Simulation summary

zinc-blende GaAs (F-43m) (-1% biaxial strain in the (001) plane) was studied in DFT-HSE06, where its calculated smallest direct gap equals 1.462 eV. Experiment gives unstrained GaAs (sphalerite, F-43m) a band gap of 1.42 eV (298 K).
rock salt PbSe was studied in optB88-vdW, where its formation energy equals -0.59 eV per atom. When it is measured, the formation enthalpy is -24.6 kcal/mol (298 K).
Within DFT-HSE06, AlSiCN (P3m1) is found to have a formation energy of -0.86 eV per atom.
A sheet of WSSe (+1.5% biaxial strain in its plane) was studied in PBE0@PBE, where its calculated smallest direct gap equals 2.769 eV.
rutile-type SiO2 (-3.6% uniaxial strain along [110], other dimensions held) was studied in GLLB-SC, where its mean electron effective mass equals 0.47 electron masses. Experiment gives SiO2 (amorphous) an electron mass of 0.5 m_e (film, tunnelling effective mass, thermally grown thin oxide, Fowler-Nordheim tunnelling).
Within r2SCAN+rVV10, monoclinic RbTaO3 is found to have a net magnetic moment of 0.00 μB per atom.
NaCuTe (P-6m2) was studied in DFT-HSE06, where its calculated least direct gap equals 1.57 eV and its calculated band gap with spin-orbit coupling equals 0.93 eV.
Al2NP (P3m1) was studied in DFT-PBE, where its bulk modulus equals 106 GPa.